Ag5Al2Au4 (space group P2/m) was studied in r2SCAN, where its electric field gradient Vzz at Al equals -0.97 ×10²¹ V/m², its ηQ(Al) equals 0.82, its absolute value of the nuclear quadrupole coupling constant of aluminum equals 3.44 MHz and its highest ν_NQR(Al) equals 0.937 MHz.
Within r2SCAN, Ca2NiCuN (space group P4/mmm) is found to have an electric field gradient Vzz at Ca of -6.19 ×10²¹ V/m², a ηQ(Ca) of 0.00, an absolute value of the nuclear quadrupole coupling constant of calcium of 6.11 MHz, a highest ν_NQR(Ca) of 1.31 MHz, an electric field gradient Vzz at Ni of -3.06 ×10²¹ V/m² and a ηQ(Ni) of 0.00.
Within r2SCAN, GeO5PbSr (space group C2/c) is found to have an electric field gradient Vzz at Sr of 11.1 ×10²¹ V/m², a ηQ(Sr) of 0.51, an absolute value of the nuclear quadrupole coupling constant of strontium of 82.1 MHz, a highest ν_NQR(Sr) of 13.4 MHz, an electric field gradient Vzz at Pb of -35.5 ×10²¹ V/m² and a ηQ(Pb) of 0.14.
BRu2Zn (space group Cmcm) was studied in r2SCAN, where its electric field gradient Vzz at Ru equals -9.14 ×10²¹ V/m², its ηQ(Ru) equals 0.03, its absolute value of the nuclear quadrupole coupling constant of ruthenium equals 102 MHz, its highest ν_NQR(Ru) equals 30.5 MHz, its electric field gradient Vzz at Zn equals -0.72 ×10²¹ V/m² and its ηQ(Zn) equals 0.60.
In3IrSc3Si2 (space group P-62m) was studied in r2SCAN, where its electric field gradient Vzz at Sc equals -1.67 ×10²¹ V/m², its ηQ(Sc) equals 0.63, its absolute value of the nuclear quadrupole coupling constant of scandium equals 8.89 MHz, its highest ν_NQR(Sc) equals 1.83 MHz, its electric field gradient Vzz at In equals -13.1 ×10²¹ V/m² and its ηQ(In) equals 0.49.
As2Mg2Rh5Zn (space group P4/mbm) was studied in r2SCAN, where its electric field gradient Vzz at Mg equals 0.75 ×10²¹ V/m², its ηQ(Mg) equals 0.06, its absolute value of the nuclear quadrupole coupling constant of magnesium equals 3.60 MHz, its highest ν_NQR(Mg) equals 1.08 MHz, its electric field gradient Vzz at Zn equals -0.75 ×10²¹ V/m² and its ηQ(Zn) equals 0.00.
Within r2SCAN+rVV10, CeK2S6Sc2 (space group C2/m) is found to have an electric field gradient Vzz at Sc of 0.48 ×10²¹ V/m², a ηQ(Sc) of 0.28, an absolute value of the nuclear quadrupole coupling constant of scandium of 2.56 MHz and a highest ν_NQR(Sc) of 0.544 MHz.
Within r2SCAN, CaRh2Si (space group P63/mmc) is found to have an electric field gradient Vzz at Rh of -8.68 ×10²¹ V/m² and a ηQ(Rh) of 0.98.
Within r2SCAN+U, FeO6OsRb (space group P312) is found to have an electric field gradient Vzz at Rb of -2.97 ×10²¹ V/m², a ηQ(Rb) of 0.00, an absolute value of the nuclear quadrupole coupling constant of rubidium of 9.59 MHz, a highest ν_NQR(Rb) of 4.79 MHz, an electric field gradient Vzz at Fe of -0.50 ×10²¹ V/m² and a ηQ(Fe) of 0.14.
Within r2SCAN, Ag2Cu2O3 (space group I41/amd) is found to have an electric field gradient Vzz at Ag of -19.2 ×10²¹ V/m², a ηQ(Ag) of 0.08, an electric field gradient Vzz at Cu of 2.73 ×10²¹ V/m², a ηQ(Cu) of 0.99, an absolute value of the nuclear quadrupole coupling constant of copper of 14.5 MHz and a highest ν_NQR(Cu) of 8.36 MHz.
Within r2SCAN, Co4Hf3Zn (space group R-3m) is found to have an electric field gradient Vzz at Zn of 0.93 ×10²¹ V/m², a ηQ(Zn) of 0.00, an absolute value of the nuclear quadrupole coupling constant of zinc of 2.74 MHz and a highest ν_NQR(Zn) of 0.821 MHz.
Within r2SCAN+U, Fe2O7Zn3 (space group Cmc2_1) is found to have an electric field gradient Vzz at Fe of -4.49 ×10²¹ V/m² and a ηQ(Fe) of 0.58.
Within r2SCAN, Au3Ca2Ge (space group Pmm2) is found to have an electric field gradient Vzz at Ge of 12.4 ×10²¹ V/m², a ηQ(Ge) of 0.26, an absolute value of the nuclear quadrupole coupling constant of germanium of 58.6 MHz and a highest ν_NQR(Ge) of 9.70 MHz.
layered perovskite Sr2RuO4 (space group I4/mmm) was studied in r2SCAN, where its electric field gradient Vzz at Sr equals -3.44 ×10²¹ V/m², its ηQ(Sr) equals 0.00, its absolute value of the nuclear quadrupole coupling constant of strontium equals 25.4 MHz, its highest ν_NQR(Sr) equals 4.23 MHz, its electric field gradient Vzz at Ru equals -2.90 ×10²¹ V/m² and its ηQ(Ru) equals 0.00.
Within r2SCAN+rVV10, Bi2Cs3KNa2 (space group P3m1) is found to have an electric field gradient Vzz at K of -0.105 ×10²¹ V/m², a ηQ(K) of 0.00, an absolute value of the nuclear quadrupole coupling constant of potassium of 0.153 MHz and a highest ν_NQR(K) of 0.077 MHz.
Within r2SCAN, AlLaSiY (space group Amm2) is found to have an electric field gradient Vzz at Al of 1.19 ×10²¹ V/m², a ηQ(Al) of 1, an absolute value of the nuclear quadrupole coupling constant of aluminum of 4.22 MHz, a highest ν_NQR(Al) of 1.12 MHz, an electric field gradient Vzz at Si of 1.02 ×10²¹ V/m² and a ηQ(Si) of 0.38.
Within r2SCAN+rVV10, AsBa2InTe5 (space group Cmc2_1) is found to have an electric field gradient Vzz at In of 4.86 ×10²¹ V/m², a ηQ(In) of 0.50, an absolute value of the nuclear quadrupole coupling constant of indium of 90.7 MHz, a highest ν_NQR(In) of 14.8 MHz, an electric field gradient Vzz at As of -8.89 ×10²¹ V/m² and a ηQ(As) of 0.48.
Ni8RuS8 (space group Fm-3m) was studied in r2SCAN, where its electric field gradient Vzz at Ni equals -5.06 ×10²¹ V/m², its ηQ(Ni) equals 0.00, its absolute value of the nuclear quadrupole coupling constant of nickel equals 19.8 MHz, its highest ν_NQR(Ni) equals 9.91 MHz and its electric field gradient Vzz at Ru equals 0.00 ×10²¹ V/m².
HK2NO7S2 (space group P2_1/c) was studied in r2SCAN, where its electric field gradient Vzz at N equals -13.0 ×10²¹ V/m², its ηQ(N) equals 0.96, its absolute value of the nuclear quadrupole coupling constant of nitrogen equals 6.44 MHz, its highest ν_NQR(N) equals 6.38 MHz, its electric field gradient Vzz at H equals 3.03 ×10²¹ V/m² and its ηQ(H) equals 0.19.
Within r2SCAN+U+rVV10, Np2VCl8 (space group C2/m) is found to have an electric field gradient Vzz at V of 0.99 ×10²¹ V/m², a ηQ(V) of 0.81, an absolute value of the nuclear quadrupole coupling constant of vanadium of 1.25 MHz and a highest ν_NQR(V) of 0.249 MHz.
Within r2SCAN, Ca2GaZn6 (space group P-3m1) is found to have an electric field gradient Vzz at Ca of -0.03 ×10²¹ V/m², an electric field gradient Vzz at Zn of -2.09 ×10²¹ V/m², a ηQ(Zn) of 0.02, an absolute value of the nuclear quadrupole coupling constant of zinc of 6.17 MHz, a highest ν_NQR(Zn) of 1.85 MHz and an electric field gradient Vzz at Ga of 1.76 ×10²¹ V/m².